Simulation summary

compound & symmetry & theory & result \\
\hline
tetragonal Al7 Co2 Cu3 Ru2 & P4mm, No. 99 & PET-OMat-S (machine-learned potential) & unit cell volume (14 atoms) 180.7 Å³ \\
monoclinic C$_{14}$H$_{12}$F$_{4}$I$_{2}$N$_{2}$ & P2$_{1}$/c, No. 14 & PET-MAD-S 1.6+D3(BJ) (machine-learned potential) & cell volume V (68 atoms) 802.0 Å³ \\
monoclinic Pb2 S4 Sn1 Zn1 & Pm, No. 6 & PET-OMAD-S (machine-learned potential) & cell volume (8 atoms) 215.1 Å³ \\
tetragonal As2 Co1 Ru1 Sr1 & I$\bar{4}$m2, No. 119 & MACE-MPA-0 (machine-learned potential) & unit cell volume 193.6 Å³; number of formula units Z 2; volume per atom 19.36 Å³ \\
Zr2WIn & P4/mmm & DFT (r2SCAN) & cell volume V (4 atoms) 82.00 Å³ \\
monoclinic Ga1 Mn13 Pd7 & C2, No. 5 & DFT (r2SCAN) & unit-cell volume (42 atoms) 617.4 Å³ \\
monoclinic La3 S1 Te2 & C2/m, No. 12 & DFT-PBEsol & unit cell volume 356.4 Å³; number of atoms in the cell 12; volume per atom 29.70 Å³ \\
orthorhombic In1 N4 Sc3 & Pmmm, No. 47 & MACE-MPA-0+D3(BJ) (machine-learned potential) & unit cell volume 91.99 Å³; number of formula units Z 1; volume per atom 11.50 Å³ \\
Tl2BiPuS4 & P2/m & r²SCAN+rVV10 & volume of the conventional unit cell 215.0 Å³; number of formula units Z 1 \\
trigonal Al1 Ga2 N3 & P3m1, No. 156 & DFT-PBEsol & unit cell volume 66.41 Å³; number of atoms in the cell 6 \\
cubic Fe1 Sb1 Y3 & Pm$\bar{3}$m, No. 221 & DFT (LDA) & cell volume (5 atoms) 121.4 Å³ \\
tetragonal As1 In2 Te1 & P4/mmm, No. 123 & DFT (r2SCAN) & volume of the unit cell 105.8 Å³; number of formula units Z 1 \\
rhombohedral B6 Ca1 Ni12 & R$\bar{3}$m, No. 166 & DFT (r2SCAN) & volume of the conventional unit cell (hexagonal axes, Z = 3) 566.6 Å³ \\
orthorhombic Ba1 Ca1 Hf2 O6 & Amm2, No. 38 & MACE-MPA-0 (machine-learned potential) & cell volume V (20 atoms) 288.8 Å³ \\
Ti3V3C2N4 & C2/m & PET-OMat-S (machine-learned potential) & volume of the unit cell (Z = 2) 225.1 Å³; volume per atom 9.380 Å³ \\
TaWC2 & P4/mmm & DFT-PBE & unit cell volume 43.45 Å³; number of atoms in the cell 4 \\
rhombohedral LaAlO3 & R-3c & DFT (r2SCAN) & cell volume V (hexagonal axes) 326.4 Å³; number of atoms in the cell 30; volume per atom 10.88 Å³ \\
tetragonal Co1 Ta1 V1 & P4/nbm, No. 125 & DFT-PBEsol & unit cell volume 329.3 Å³; number of atoms in the cell 24; volume per atom 13.72 Å³ \\
Cs2BaTa2O7 & I4/mmm & DFT (r2SCAN) & cell volume V 397.2 Å³; number of atoms in the cell 24 \\
hexagonal Sn1 Ti6 Zn1 & P$\bar{6}$m2, No. 187 & DFT (r2SCAN) & volume of the conventional unit cell 137.2 Å³; number of atoms in the cell 8; volume per atom 17.15 Å³ \\
YZnNiGe2 & I-4m2 & PET-OMat-S (machine-learned potential) & unit cell volume (Z = 2) 171.1 Å³; volume per atom 17.11 Å³ \\
RbMg3Al8 & P3m1 & DFT (r2SCAN) & conventional cell volume (Z = 1) 290.2 Å³ \\
cubic Au1 Br3 Cs1 & Pm$\bar{3}$m, No. 221 & DFT (r2SCAN) & unit cell volume (Z = 1) 158.2 Å³ \\
rock-salt NaBr & Fm-3m & DFT-PBE & unit cell volume 219.4 Å³; number of atoms in the cell 8 \\
rhombohedral Si5 Sn3 & R3m, No. 160 & GFN1-xTB (tight binding) & cell volume (hexagonal axes) 618.5 Å³; number of formula units Z 3 \\
hexagonal Br1 Cd1 H1 O1 & P6$_{3}$mc, No. 186 & r²SCAN+D3(BJ) & volume of the conventional unit cell 128.4 Å³; number of atoms in the cell 8; volume per atom 16.05 Å³ \\
rhombohedral La3 O3 S1 & R$\bar{3}$, No. 148 & DFT (r2SCAN) & conventional cell volume (hexagonal axes, Z = 6) 886.2 Å³; volume per atom 21.10 Å³ \\
hexagonal Hf3 S1 & P6$_{3}$22, No. 182 & DFT (r2SCAN) & volume of the conventional unit cell 165.4 Å³; number of formula units Z 2 \\
B1 lithium fluoride & - & DFT-PBEsol & unit cell volume (8 atoms) 64.71 Å³ \\
monoclinic Al3 Cu1 Sc6 & C2/m, No. 12 & DFT (r2SCAN) & cell volume V (Z = 4) 824.8 Å³; volume per atom 20.62 Å³ \\
tetragonal Mg1 Ru2 Sc3 & P4/mmm, No. 123 & HISS+SOC & cell volume (Z = 1) 113.4 Å³; volume per atom 18.91 Å³ \\
orthorhombic Cs3 F2 H1 & Immm, No. 71 & DFT (r2SCAN) & volume of the conventional unit cell 342.0 Å³; number of formula units Z 2 \\